Calculated properties

GGA-PBEsol gives InGa3As4 in Amm2 a conventional cell volume of 385.4 Å³ and a number of formula units Z of 2.
TPSS predicts that Mg2LiNi in P4/mmm has a cell volume V of 63.54 Å³ and a number of atoms in the cell of 4.